DFT results

Calculations on the (001) surface of Cs2(SH)I (P21/m) with r²SCAN+rVV10 (remark: about 0.5 eV less on a face of like energy) yield a surface electron affinity Eea calculated with a semilocal XC functional of 1.38 eV and a surface ionisation energy I at the semilocal level of 5.23 eV.
Calculations on BaCa2Pt (Cmcm) with DFT (r2SCAN) yield a compression modulus of 22 GPa.
Calculations on MgTi2Pd8 (C2/m) with DFT (r2SCAN) yield a Ti 3d PDOS at EF (states/eV/Ti atom) of 1.30 and a Pd 4d PDOS at EF (states/eV/Pd atom) of 0.27.
Calculations on Mg8Ag6Al (R-3) with DFT (r2SCAN) yield a colour parameter L* of 84, a CIE a* of 3, a yellowness (b*) of 3 and a C* (CIELAB color) of 4.